Simulation summary

| compound | space group | method | result |
|---|---|---|---|
| Ga5AlP6 | Pmm2 | SevenNet-l3i5 (machine-learned potential) | cell volume (Z = 1) 249.9 Å³ |
| Hf2ZrSe4Te2 | Cm | rev-vdW-DF2 | cell volume V 481.4 Å³; number of formula units Z 2 |